Simulation summary

| Crystal | Space group | Method | Result |
|---|---|---|---|
| CsY2CuSe4 | Cmcm | r2SCAN+rVV10 | unit-cell volume (32 atoms) 860.5 Å³ |
| monoclinic Sc₂In₂GaN₅ | Cm | r2SCAN meta-GGA | unit-cell volume (20 atoms) 229.6 Å³; volume per atom 11.48 Å³ |
| cubic ScTa₃N₆ | Ia-3 | r2SCANh | unit-cell volume 932.8 Å³; number of atoms in the cell 80 |
| tetragonal BaCaMg | I4mm | rMS-RPBEl | unit-cell volume 264.0 Å³; number of atoms in the cell 6 |
| trigonal Fe₄Co | P-3m1 | DFT (PBEsol) | unit-cell volume 98.28 Å³; number of atoms in the cell 10 |
| tetragonal Pd₅Pt₃ | I4/mmm | DFT (PBEsol) | unit-cell volume (16 atoms) 234.8 Å³ |
| orthorhombic Ca₂₄CuMg₇O₃₂ | Fmmm | PBE0 | unit-cell volume 3254 Å³; number of formula units Z 4; volume per atom 12.71 Å³ |
| tetragonal Pb₂FeVO₆ | P4mm | r2SCAN+U | unit-cell volume 132.2 Å³; number of formula units Z 1 |
| platinum | - | DFT (PBE) | unit-cell volume (4 atoms) 62.46 Å³ |
| hexagonal SrZn₆Ga₄ | P-6m2 | r2SCAN meta-GGA | unit-cell volume 193.8 Å³; number of atoms in the cell 11 |
| SmNi2P2 | Fmmm | DFT (PBEsol) | unit-cell volume 281.3 Å³; number of atoms in the cell 20 |
| orthorhombic Li₂UF₅ | Pmmn | r2SCAN+U | unit-cell volume (Z = 2) 203.0 Å³; volume per atom 12.69 Å³ |
| monoclinic Na₂ZnSnSeS₃ | Cm | r2SCAN meta-GGA | unit-cell volume 410.3 Å³; number of atoms in the cell 16 |
| hexagonal PdPt₂ | P6₃/mmc | EAM (force field) | unit-cell volume (6 atoms) 92.28 Å³; volume per atom 15.38 Å³ |
| monoclinic Cs₂HfCl₄Br₂ | C2/m | HSE06 hybrid DFT | unit-cell volume (18 atoms) 632.4 Å³ |
| hexagonal indium monosulfide | P6₃mc | r2SCAN+D3(BJ)-ATM | unit-cell volume 425.7 Å³; number of atoms in the cell 16 |
| ZrP2O6Cl2 | P-3m1 | SevenNet-0+D3(BJ) (machine-learned potential) | unit-cell volume 177.4 Å³; number of atoms in the cell 11; volume per atom 16.13 Å³ |
| monoclinic ZrTaW₂C₄ | P2₁/m | r2SCAN meta-GGA | unit-cell volume (16 atoms) 179.0 Å³ |
| orthorhombic AgCuCoSn | Pmm2 | DFT (PBEsol) | unit-cell volume 117.0 Å³; number of formula units Z 2; volume per atom 14.63 Å³ |
| tetragonal Mg₂ZnSe₂Te | I-4m2 | r2SCAN meta-GGA | unit-cell volume 327.9 Å³; number of formula units Z 2; volume per atom 27.32 Å³ |
| tetragonal CuAuSn | I4/mmm | DFT (PBE) | unit-cell volume (Z = 4) 225.1 Å³ |
| hexagonal TaNb₅N₆ | P-62m | DFT-LDA | unit-cell volume 125.6 Å³; number of atoms in the cell 12; volume per atom 10.47 Å³ |
| cubic aluminium phosphide | - | DFT (PBE) | unit-cell volume (Z = 4) 167.2 Å³; volume per atom 20.89 Å³ |
| monoclinic Fe₂WMoO₈ | P2 | DFT (PBE) | unit-cell volume 133.6 Å³; number of formula units Z 1 |